| Compound | Symmetry | Theory | Remark | Result |
|---|---|---|---|---|
| tetragonal CuGa$_2$LaRh | P4/nmm, tetragonal | DFT (r2SCAN) | - | V$_{zz}$(La) -2.95 ×10²¹ V/m²; La quadrupolar asymmetry parameter η$_Q$ 0.00; modulus of the lanthanum nuclear quadrupole coupling e²Qq/h 14.7 MHz; maximum lanthanum nuclear quadrupole resonance (NQR) frequency 3.15 MHz; V$_{zz}$(Rh) 7.44 ×10²¹ V/m²; Rh quadrupolar asymmetry parameter η$_Q$ 0.00 |
| LuY2PtC | Cmcm | DFT (r2SCAN) | the magnetic order is undecided | magnetic moment per atom 0.06 Bohr magnetons per atom |
| NbZnGa | P4/nmm | DFT (r2SCAN) | - | electron occupation of the 4p subshell per gallium atom 2.7; centre of gravity of the occupied Ga 4p states with respect to the Fermi energy -3.51 eV |
| orthorhombic Nd$_2$O$_5$Ti | - | hybrid DFT (HSE06) | 4f levels left out | calculated band-gap energy 5.18 eV |